Computed values

Crystal & Symmetry & Functional & Phonon energy below which half of the resistivity at 77 K lies [meV] \\
\hline
hexagonal Ba5Ga5Sn & P-6m2 & PBEsol with spin–orbit coupling & 7.5 \\
Nb2CAs MAX phase & - & r²SCAN & 20 \\
tetragonal HoNi4As2 & P42/mnm & r²SCAN & 16 \\
LaIr2Si2 & P4/nmm & PBEsol with spin–orbit coupling & 10 \\
cubic CuIn2 & Fm-3m & r²SCAN & 12 \\
hexagonal SrAg5 & P6/mmm & r²SCAN & 7.7 \\
monoclinic Sc3Se2S2 & C2/m & r²SCAN & 20 \\
MgTiRh & P4/nmm & r²SCAN & 17 \\
Sr4Bi3 & I-43d & r²SCAN & 6.4 \\
tetragonal Ta3W & P4/mmm & r²SCAN & 15 \\
cubic Mg3TiNi2 & Fd-3m & r²SCAN & 20 \\
tetragonal ScCu4Si2 & P42/mnm & r²SCAN & 14 \\
orthorhombic TiW3 & Immm & r²SCAN & 18 \\
SrPdSi3 & I4mm & r²SCAN & 15 \\